According to r²SCAN+U, a (110)-oriented surface of LiVSi<sub>2</sub>O<sub>6</sub> [P2<sub>1</sub>/c, monoclinic] (on: cation) has an O adsorption energy at a metal or metalloid cation site of 0.57 eV.